Computed values

According to r2SCAN+rVV10, C14H10ClN3S [P-1, #2] has an electron density of states mass of 7.5 m_e, an effective density of conduction states at 300 K of 5.1e+20 per cm³, a distance to the next conduction band of 0.06 eV, a hole mass of 23 m_e, a hole density of states mass of 12 m_e and an effective density of valence states at 300 K of 1e+21 per cm³.

According to r2SCAN+rVV10, Se2F [P1, #1] has an electron density of states mass of 1.4 m_e, an effective density of conduction states at 300 K of 4.1e+19 per cm³, a distance to the next conduction band of 1.89 eV, a hole mass of 0.67 m_e, a hole density of states mass of 0.95 m_e and an effective density of valence states at 300 K of 2.3e+19 per cm³.